Computed values

According to r2SCAN+U, βII-lithium iron silicate (for T = 600 K) has a lattice contribution to the thermal conductivity along a within one grain of size 100 nm of 5.0 W/(m K), an intragrain lattice thermal conductivity along b for a grain size of 100 nm of 2.5 W/(m K) and a lattice thermal conductivity along the c axis within a single 100 nm grain of 3.0 W/(m K). According to r2SCAN+rVV10, HfBi4 (space group P4/mcc) has an avg. Bader charge (Hf) of 1.01 e and an avg. Bader charge (Bi) of -0.25 e. According to DFT-r2SCAN, CaY2Sc (space group P4/mmm) has a number of electrons in occupied 4d states per Y atom of 2.2, an occupied Y 4d band centre relative to E_F of -1.05 eV, a number of electrons in occupied 3d states per Sc atom of 1.8 and an occupied Sc 3d band centre relative to E_F of -0.97 eV. At the DFT-r2SCAN level, LaPtAl2Si (space group I4mm) shows a principal component of the electric field gradient at the lanthanum site of 6.32 ×10²¹ V/m², an asymmetry parameter of the electric field gradient at La of 0.00, a modulus of the lanthanum nuclear quadrupole coupling e²Qq/h of 31.5 MHz, a highest La NQR frequency of 6.74 MHz, a principal component of the electric field gradient at the aluminum site of 3.31 ×10²¹ V/m² and an asymmetry parameter of the electric field gradient at Al of 0.36. According to r2SCAN+rVV10, hafnium silicon oxide glass (Hf0.91Si0.09O2) (remark: a learned potential made the glass) has a density ρ of 8.77 g/cm³. According to MS2, ZnHg3Te4 (space group Amm2) (remark: doubtful: it includes the strain energy of another functional's geometry) has an E_f of -0.21 eV/atom. According to PET-OMat-S (machine-learned potential), Au5Sn (space group R32) (-1.5% biaxial strain in the (0001) plane) has an E_strain of 2.517 meV atom⁻¹ and a half-trace of the in-plane stress tensor (compression negative) of -1.501 GPa. According to DFT-r2SCAN, Sc3Co2Pt (space group P4/mmm) has a bulk modulus B_0 of 117 GPa. According to r2SCAN+U, Cs2CeNp3O12 (space group R-3m) has a principal component of the electric field gradient at the cesium site of -0.079 ×10²¹ V/m², an asymmetry parameter of the electric field gradient at Cs of 0.04, a modulus of the cesium nuclear quadrupole coupling e²Qq/h of 0.0066 MHz and a highest Cs NQR frequency of 0.0014 MHz. According to r2SCAN+rVV10 shifted to the HSE06 gap, FrPd2S3 (space group R-3m) has a computed optical absorption onset relative to E_g of 0.04 eV, an absorption threshold for vertical transitions at α = 10 μm⁻¹ of 2.03 eV, a linear absorption coefficient (direct transitions, 589 nm) of 19 per μm and an ideal solar cell efficiency for a 0.5 μm thick absorber with direct absorption only of 25.3 %. According to DFT-r2SCAN, SrSn3 (space group R-3m) has an interband contribution to ε_2 at 0.5 eV of 76, an interband contribution to ε_2 at 0.75 eV of 64, an interband contribution to ε_2 at 1 eV of 59, an interband contribution to ε_2 at 1.25 eV of 55, an interband contribution to ε_2 at 1.5 eV of 43 and an interband contribution to ε_2 at 2 eV of 25. According to DFT-HSE06, a P-on-In antisite defect (P_In) in In4As3P (space group P-43m) has a (1+/2+) level relative to the valence band maximum of 0.64 eV, a (1+/2+) level's depth below the conduction band minimum of 0.02 eV, a (0/1+) level relative to the valence band maximum of 0.65 eV and a (0/1+) level's depth below the conduction band minimum of 0.00 eV.